Computed values

| formula | symmetry | functional | volumetric mass density [g/cm3] |
|---|---|---|---|
| NHCl4 | #2 | r²SCAN+D4 | 1.93 |